Calculated properties

Crystal	Symmetry	Theory	Result
ScHfP2	R-3m	PBEsol	cell volume (hexagonal axes, 12 atoms) 211.9 Å³
orthorhombic SrCa₂Ga₄	No. 71	r²SCAN+D4	cell volume 361.7 Å³; number of formula units Z 2
PdNiIn3	P-3m1	r²SCAN+rVV10	cell volume (Z = 2) 185.5 Å³; volume per atom 18.55 Å³
monoclinic BaTa₂O₆ (barium metatantalate)	No. 12	r2SCAN	cell volume 282.1 Å³; number of atoms in the cell 18
LuAl4	Imma	r2SCAN	cell volume 359.0 Å³; number of atoms in the cell 20
monoclinic ordered In₀.₇₅Al₀.₂₅N	No. 8	GFN1-xTB (tight binding)	cell volume 257.2 Å³; number of atoms in the cell 16; volume per atom 16.07 Å³
tetragonal RbAlO₂ (rubidium aluminate)	No. 122	HSE06	cell volume 248.9 Å³; number of atoms in the cell 16
orthorhombic Pb₆S₂SeTe₃	No. 47	PET-OMAD-S (machine-learned potential)	cell volume 363.9 Å³; number of atoms in the cell 12
rhombohedral ZrSi₅N₈	No. 166	PET-OMat-S (machine-learned potential)	cell volume (hexagonal axes) 395.7 Å³; number of atoms in the cell 42; volume per atom 9.421 Å³
trigonal ZrTi₄MoN₆	No. 156	HSE12	cell volume 117.0 Å³; number of atoms in the cell 12; volume per atom 9.748 Å³
rhombohedral CaAgTeBr	No. 166	PET-MAD-S 1.6+D3(BJ) (machine-learned potential)	cell volume (hexagonal axes, Z = 6) 694.1 Å³
tetragonal Y₂PdPtGa₄Al₈	No. 139	PBEsol	cell volume 579.5 Å³; number of atoms in the cell 32
tetragonal BaSrAg₂Te₂F₂	No. 99	PBEsol	cell volume 182.7 Å³; number of formula units Z 1
hexagonal VPd₃	No. 194	r2SCAN	cell volume (8 atoms) 116.2 Å³
rhombohedral Li₂Ni₂Si	No. 166	PBEsol	cell volume (hexagonal axes) 164.8 Å³; number of atoms in the cell 15
trigonal Au₉Ag₂NiIn₃	No. 156	PBE	cell volume (Z = 1) 307.9 Å³
monoclinic ordered In₄Se₀.₅S₂.₅	No. 10	r²SCAN+D4	cell volume (28 atoms) 729.3 Å³; volume per atom 26.05 Å³
trigonal Ga₂AlAs₃	No. 156	GFN1-xTB (tight binding)	cell volume 139.3 Å³; number of atoms in the cell 6
L12 Pt₃Sn	No. 221	PET-OMat-S (machine-learned potential)	cell volume 66.89 Å³; number of atoms in the cell 4
orthorhombic ordered GaP₀.₂As₀.₆Sb₀.₂	No. 44	HSE06	cell volume 470.5 Å³; number of atoms in the cell 20
layered lithium cobalt oxide	No. 166	r2SCAN	cell volume (hexagonal axes) 95.28 Å³; number of atoms in the cell 12
tetragonal ordered In₀.₂Ga₀.₄Al₀.₄Sb	No. 119	PET-OMat-S (machine-learned potential)	cell volume (20 atoms) 626.9 Å³
Tm2O2Te	C2/c	r2SCAN	cell volume (Z = 4) 370.2 Å³; volume per atom 18.51 Å³
tetragonal Al₃P₂As	No. 119	PBEsol	cell volume 254.6 Å³; number of atoms in the cell 12